* MgIrAgIn [P$\bar{4}$3m, No. 215]: MS2 (remark: doubtful: it includes the strain energy of another functional's geometry) energy relative to the F-43m order -8.957 meV/atom